Computed values

Crystal; Symmetry; Method; Remark; Net moment [μB/formula unit]
FeZn2Cu; P4/mmm; LDA; other calculations of this phase find no net moment; 2.11
Be12Sb4O21; Imm2; r2SCAN; -; 0.00